Formula, Symmetry, Functional, Electron λ_mfp(300 K) [nm], ρph(300 K) [uOhm cm]
antiperovskite La3InN, Pm-3m, "phonons alone in r2SCAN, at 300 K", 6.7, 39.66